Cr1 Ni1 O3 (space group P-1) / r²SCAN+U / elastic constant (C24): 12.7 GPa / elastic constant (C25): -7.9 GPa / elastic constant (C26): 1.2 GPa / elastic constant (C34): 6.7 GPa / elastic constant (C35): -3.2 GPa / elastic constant (C36): -4.7 GPa